compound, symmetry, functional, lowest zone-center optical phonon frequency (negative if imaginary) [1/cm], mean linear thermal expansivity at 300 K [×10⁻⁶ K⁻¹], Grüneisen parameter at 300 K, C_p at 300 K [J/(mol K)], standard entropy at 298.15 K [J/(mol K)]
tetragonal TaIrCo2, #123, DFT-PBEsol, 127.4, 7.045, 2.013, 96.84, 123.36